With r2SCAN, we obtain for RuSi37 (space group R3, rhombohedral) a net moment per formula unit of 0.00 μB.

With PBEsol, we obtain for VNbO4 (space group I-4m2, tetragonal) (remark: another spin order may be lower) a magnetic moment per formula unit of 1.83 μB.

Calculations on Li3Hf9Ni3Pd5PtAl3Sn6 (space group Cm, monoclinic) with r2SCAN yield a total magnetic moment of 0.00 μB/formula unit.

With r2SCAN, we obtain for Ba3SiTe4Br2 (space group Cmc21) a total magnetic moment per formula unit of 0.00 μB.

With PBE0, we obtain for YScO3 (space group Ibca) a magnetic moment per formula unit of 0.00 μB.

With r2SCAN+rVV10, we obtain for hexagonal antiperovskite Ba3SbN a total magnetic moment of 0.00 μB per formula unit.

Calculations on CaHgIn2 (space group Cmcm, orthorhombic) with r2SCAN yield a magnetic moment of 0.00 μB/formula unit.

Calculations on Ag2ZnF4 (space group Pbca, orthorhombic) with r2SCAN yield a net magnetic moment of 0.00 μB per formula unit.